DFT results

When CuPt3Mg2Si4 (space group P-4m2, #115) is calculated with r2SCAN, the Fermi-level density of states is 0.41 per eV per atom. When ordered Ba0.5Ca0.5As (space group P-6m2, #187) (at T = 600 K) is calculated with r²SCAN+rVV10, the a-axis phonon thermal conductivity κph is 2.1 W/(m K), the b-axis lattice thermal conductivity is 2.1 W/(m K) and the κL along c is 2.1 W/(m K). When In4Sc4Y5 (space group I4/m, #87) is calculated with r2SCAN, the interband part of Im ε(ω) at a photon energy of 3 eV is 8.7 and the interband part of Im ε(ω) at a photon energy of 5 eV is 5.9. We ran HSE06 on Mo_Y in pyrochlore V2Y2O7 (1 of 8 replaced) (remark: doubtful: it includes the strain energy of another functional's geometry) and found that its energy of substitution is 6.57 eV.